First-principles data

- Tl$_3$NpCl$_6$ (P2$_1$/c): HSE06 calculated electronic band gap 3.2 eV
- MgZn2SbAs (C2/m): HSE06 calculated electronic band gap 0.0 eV
- AuIn$_8$Bi$_2$ (C2/m): r2SCAN calculated electronic band gap 0.0 eV
- Sn$_2$Ge$_4$SiC (Fmm2), +2.4% uniaxial strain along [001]: AM05 calculated electronic band gap 0.0 eV
- Ca$_2$IClF$_2$ (P4mm): r2SCAN+rVV10 calculated electronic band gap 4.5 eV
- Cs$_2$AuH (R$\bar{3}$m): DD-PBE0 calculated electronic band gap 3.5 eV
- LaMg$_2$Ga$_4$ (Immm): r2SCAN calculated electronic band gap 0.0 eV
- Y2Mn4SnSi3 (Amm2): HSE06 calculated electronic band gap 0.0 eV
- (100) CaIrB surface (C2/m), 10.5 Å film: HISS calculated electronic band gap 0.0 eV
- Ti$_2$Ag$_5$ (I4/mmm): HSE06 calculated electronic band gap 0.0 eV
- Al$_2$PtPd (P4/mmm), on the lattice of Mg2PtPd: HSE06 calculated electronic band gap 0.0 eV
- Y$_3$Ga$_5$O$_{12}$ (Ia$\bar{3}$d), on the r2SCAN structure: G₀W₀@r2SCAN calculated electronic band gap 6.0 eV [experimental value: band gap 6.6 eV (garnet, 298 K)]